Computed values

Calculations on tetragonal CeAu4Zn2 (space group I4/mmm, No. 139) with r²SCAN yield a unit cell volume (14 atoms) of 262.1 Å³ and a volume per atom of 18.72 Å³. With r²SCAN+U, we obtain for KFe$_{2}$OF$_{5}$ (space group P4/mmm) a volume of the unit cell of 121.5 Å³ and a number of atoms in the cell of 9. With PET-OMat-S (machine-learned potential), we obtain for CoPd$_{2}$Sb$_{8}$ (space group P$\bar{1}$) a unit cell volume of 264.8 Å³ and a number of formula units Z of 1. With r²SCAN+D3(BJ), we obtain for PtSSe (space group R-3m) a unit cell volume (hexagonal axes) of 364.2 Å³, a number of atoms in the cell of 18 and a volume per atom of 20.24 Å³. With GGA-PBE, we obtain for Tm$_{2}$Os$_{3}$Co$_{10}$ (space group P4/mbm) a volume of the unit cell of 420.3 Å³ and a number of atoms in the cell of 30. With r²SCAN+rVV10, we obtain for Ra$_{2}$TmInSe$_{5}$ (space group Cmc2$_{1}$) a unit-cell volume of 1113 Å³, a number of atoms in the cell of 36 and a volume per atom of 30.92 Å³. With SevenNet-l3i5 (machine-learned potential), we obtain for Cs$_{2}$ZnSn (space group Cmcm) (remark: doubtful: it relaxed to a cell whose proportions differ from the given one's by over 8%) a unit cell volume of 723.5 Å³ and a number of formula units Z of 4. Calculations on rock salt niobium(IV) carbide (space group Fm$\bar{3}$m) with MEAM (force field) yield a volume of the conventional unit cell of 94.82 Å³ and a number of atoms in the cell of 8. With GGA-PBE, we obtain for Cu$_{3}$CS (space group Amm2) a conventional cell volume of 124.3 Å³ and a number of atoms in the cell of 10. Calculations on CuAs$_{4}$S$_{3}$Cl (space group Pbcm) with r²SCAN+rVV10 yield a unit cell volume of 862.2 Å³ and a number of formula units Z of 4. With MS2, we obtain for yttrium(III) chloride (space group C2/m) a cell volume (Z = 4) of 528.6 Å³ and a volume per atom of 33.04 Å³. Calculations on TlCu$_{4}$Br$_{5}$ (space group P$\bar{4}$m2) with r²SCAN+rVV10 yield a volume of the conventional unit cell (10 atoms) of 238.3 Å³ and a volume per atom of 23.83 Å³. Calculations on K$_{3}$Na$_{8}$Fe(NO$_{3}$)$_{2}$(SO$_{4}$)$_{6}$·6H$_{2}$O (space group R$\bar{3}$) with r²SCAN+U+rVV10 yield a cell volume V (hexagonal axes) of 2472 Å³, a number of atoms in the cell of 204 and a volume per atom of 12.12 Å³. Calculations on NbCo$_{4}$Pt (space group F$\bar{4}$3m) with TM yield a volume of the unit cell (24 atoms) of 294.0 Å³. Calculations on BaCaSi (space group Pnma) with r²SCAN yield a unit-cell volume (Z = 4) of 397.0 Å³ and a volume per atom of 33.08 Å³. With HSE, we obtain for YZrSnC (space group P$\bar{6}$m2) a conventional cell volume of 158.1 Å³ and a number of formula units Z of 2. With DFT-LDA, we obtain for rhombohedral barium titanium oxide (space group R3m) a unit-cell volume (hexagonal axes, Z = 3) of 185.9 Å³. With GGA-PBEsol, we obtain for HfZrTiNi3Sn3 (space group Cm) a unit-cell volume (Z = 2) of 325.0 Å³. Calculations on NiAs-type vanadium monosulfide with vdW-DF2 yield a cell volume V of 58.84 Å³, a number of formula units Z of 2 and a volume per atom of 14.71 Å³. Calculations on Lu$_{5}$Si$_{3}$ (space group P6$_{3}$/mcm) with LAK yield a conventional cell volume of 362.4 Å³ and a number of formula units Z of 2. With r²SCAN, we obtain for CmAu (space group Pnma) a volume of the conventional unit cell of 200.8 Å³, a number of atoms in the cell of 8 and a volume per atom of 25.10 Å³. With r²SCAN+U, we obtain for KNaMnO$_{2}$ (space group Cccm) a conventional cell volume of 619.6 Å³, a number of atoms in the cell of 40 and a volume per atom of 15.49 Å³. With GGA-PBE, we obtain for wurtzite ZnTe (space group P63mc) a volume of the unit cell of 118.1 Å³ and a number of atoms in the cell of 4. With vdW-DF-cx, we obtain for YSc$_{2}$In$_{3}$S$_{6}$ (space group C2/m) a volume of the unit cell (24 atoms) of 551.6 Å³ and a volume per atom of 22.98 Å³.